According to DFT-LDA, yttrium manganese iron silicide (YMnFeSi₂) [F222] (remark: another spin order may be lower) has a total spin moment of 2.29 μB per formula unit.

According to DFT (r2SCAN), Li20Al4H7F25 [Cm] has a magnetic moment of 0.00 μB/formula unit.

According to BEEF-vdW, Co2Ir2NiAg [Amm2] (remark: another spin order may be lower) has a magnetic moment per formula unit of 4.61 μB.

According to DFT (r2SCAN), barium magnesium silicide (BaMgSi) [P4/nmm] has a magnetic moment of 0.00 μB per formula unit.

According to optPBE-vdW, sodium zinc iron fluoride (Na₂ZnFeF₆) [Amm2] (remark: another spin order may be lower) has a net magnetic moment of 4.0 μB per formula unit.

According to DFT (PBEsol), the Ti-Au-Al compound TiAuAl₂ [P4/mmm] has a magnetic moment of 0.00 μB per formula unit.

According to rSCAN, BBa₂O₆Ru [Fm3̄m] (remark: not the ground state) has a magnetic moment of 3.00 μB per formula unit.

According to DFT (PBE), BO₄V [P3m1] has a magnetic moment of 0.00 μB per formula unit.

At the TM level, rhodium silver fluoride (RhAgF₆) [R3̄] shows a magnetic moment per formula unit of 2.0 μB.

According to optB86b-vdW, bismuth gallium oxide (BiGaO₃) [Cm] has a total magnetic moment of 0.00 μB per formula unit.

At the DFT (r2SCAN) level, Mg2VGaO5 [Cc] (remark: another spin order may be lower) shows a total spin moment per formula unit of 2.00 μB.

According to hybrid DFT (HSE06), barium hafnium manganese oxide (Ba₂HfMnO₆) [P4/mmm] (remark: not the ground state) has a magnetic moment of 3.0 μB per formula unit.

At the DFT (PBE) level, TaNbCo4 [P-6m2] (remark: another spin order may be lower) shows a total spin moment per formula unit of 1.88 μB.

At the r²SCAN+rVV10 level, cesium cerium hafnium selenide (Cs₂Ce₂HfSe₆) [C2/m] shows a total magnetic moment of 0.00 μB/formula unit.

According to HSE06+D3(BJ), V2Se5 [P21/m] (remark: another spin order may be lower) has a net moment of 1.38 μB/formula unit.

At the DFT (r2SCAN) level, the Ru-In compound RuIn₂ [P4/mmm] shows a magnetic moment of 0.00 μB/formula unit.